DFT results

| Formula | Space group | System | Theory | Remark | Result |
|---|---|---|---|---|---|
| BaAu₂GeSe₂S₂ | C2, No. 5 | - | r2SCAN+rVV10 | - | electron occupation of the 4p subshell per germanium atom 2.2; electron occupation of the 4p subshell per selenium atom 4.7; barycentre of the filled part of the Se 4p band referenced to the valence band edge E_v -3.30 eV; electron occupation of the 3p subshell per sulfur atom 4.8; barycentre of the filled part of the S 3p band referenced to the valence band edge E_v -3.69 eV |
| Na₃NbS₂Se₂ | Cmm2, No. 35 | in the unit cell of Ag₃NbS₂Se₂ | PBEsol | - | nearest-neighbor distance averaged over all atoms 2.390 Å; mean distance between the sodium site and the 4 closest atoms 2.531 Å |
| alpha-titanium | - | substitutional iron dopant (Fe(Ti)), on 1 of 36 sublattice sites | r2SCAN | - | electronic DOS in a window of about ±0.4 eV centered on the Fermi energy 1.138 states/eV per atom; spin polarization P close to the Fermi level 0.95 %; total magnetic moment per cell 4.484 μ_B; largest atomic spin magnetic moment 3.053 μ_B |
| Nb₃WO₈ | Pm-3m, No. 221 | - | r2SCAN | - | V/N 10.1 Å^3/atom |
| Zr3N4 | Pnma | electrons | HSE06 + spin-orbit coupling | - | Seebeck coefficient at 600 K and a carrier concentration of 1e+18 cm⁻³ -696 μV K⁻¹; Seebeck coefficient at 600 K and a carrier concentration of 1e+19 cm⁻³ -498 μV K⁻¹; Seebeck coefficient at 600 K and a carrier concentration of 1e+20 cm⁻³ -299 μV K⁻¹; Seebeck coefficient at 600 K and a carrier concentration of 1e+21 cm⁻³ -93 μV K⁻¹ |
| VSb₃Se₈ | R-3m, No. 166 | nanosheet, 2-layer | r2SCAN+D3(BJ) | - | cleavage energy 0.34 J/m² |
| Ce2ZnSb4 | P-4m2 | - | r2SCAN+rVV10 | the magnetic order is undecided | maximum magnetic moment on an individual atom 0.92 μ_B; magnetic polarization J 0.11 T; modulus of the electron spin polarization P(E_F) 53 % |
| Hf2TaNbGe2 | Immm | - | r2SCAN | - | unscreened Drude plasma energy 4.43 eV; lowest unscreened intraband plasma energy over electric-field directions 3.88 eV; lowest bulk plasmon energy 19.37 eV; solar absorptance of an opaque sample 44 %; fraction of daylight transmitted by a 10-nm-thick film 21 %; hyperbolic window width 0.00 eV |
| Sr3In2Ge | Cmcm | (021) surface, ending in Sr over SrGe and In | r2SCAN | - | isotropic surface stress f (tensile positive) 0.3 N/m |
| germanium-tellurium glass (19 at.% Ge and 81 at.% Te) | - | - | r2SCAN+rVV10 | a learned potential made the glass | density (d) 5.497 g/cm3; modulus of elasticity in tension 18.501 GPa; mean coordination number (MCN) 2.517; mean bond length 2.728 Å; formation energy 0.087 eV/atom |
| Y3AsP2 | P-3m1 | - | r2SCAN | - | plasma energy 1.72 eV; square root of the mean-square Fermi velocity 5.85 ×10⁵ m/s; electrical resistivity times electron MFP 98.7 ×10⁻¹⁶ Ω m²; smallest principal plasma frequency 1.71 eV; maximum plasma energy ħω_p 1.73 eV; resistivity × MFP along the best axis 98.1 ×10⁻¹⁶ Ω m² |
| YHf2Fe9 | R-3m | - | r2SCAN | - | unsigned on-site spin magnetic moment (Y, w/ SOC) 0.34 μ_B; unsigned on-site spin magnetic moment (Hf, w/ SOC) 0.64 μ_B; net spin magnetic moment including spin–orbit interaction 18.28 μB per formula unit |
| Nb8Pd | I4/mmm | - | MACE-MPA-0 (machine-learned potential) | - | lowest zone-centre optic mode frequency (negative when imaginary) 98.87 cm^-1 |
| Cr₃Ru₂InGe | P4/nmm, No. 129 | - | r2SCAN | the magnetic order is undecided | maximum magnetic moment on an individual atom 2.33 μ_B; magnetic polarization J 0.00 T; modulus of the electron spin polarization P(E_F) 0.00 %; energy by which FM order is favored over the best competing order -95 meV per magnetic atom |
| BaPdSn | P21/c | - | G0W0@r2SCAN | - | G0W0 electron lifetime at 2 eV 6.7 fs; inelastic mean free path (IMFP) of 2 eV electrons from G₀W₀ 2.0 nm; inelastic mean free path (IMFP) of 5 eV electrons from G₀W₀ 0.7 nm; quasihole lifetime at 2 eV from one-shot GW 6.6 fs; G0W0 hole inelastic mean free path at 2 eV 1.5 nm |
| NaAlF4 | Cmcm | electrons | HSE06 + spin-orbit coupling | - | Seebeck coefficient at 600 K and a carrier concentration of 1e+18 cm⁻³ -512 μV K⁻¹; Seebeck coefficient at 600 K and a carrier concentration of 1e+19 cm⁻³ -316 μV K⁻¹; Seebeck coefficient at 600 K and a carrier concentration of 1e+20 cm⁻³ -137 μV K⁻¹ |